Computed values

zinc-blende GaAs was studied in DFT (LDA), where its unit-cell volume (Z = 4) equals 177.7 Å³ and its volume per atom equals 22.21 Å³. Within PBEsol0, Mg2SiO4 (P-3m1) is found to have a unit-cell volume (14 atoms) of 143.1 Å³. Within rVV10, SnC (P3m1, no. 156) is found to have a unit cell volume of 104.8 Å³ and a number of formula units Z of 3. Within MACE-MPA-0 (machine-learned potential), LaYAl2O6 (P4/mmm, no. 123) is found to have a volume of the conventional unit cell (Z = 1) of 106.9 Å³ and a volume per atom of 10.69 Å³.